DFT results

magnesium indium selenide (MgIn2Se4) in P2_1/m, #11
functional: r2SCAN meta-GGA
conventional cell volume (14 atoms): 394.5 Å³